formula & space group & method & calculated minimum direct band gap [eV] \\
\hline
C4H10F4SnS2 & P21/c & GW (G0W0@r2SCAN) & 7.393 \\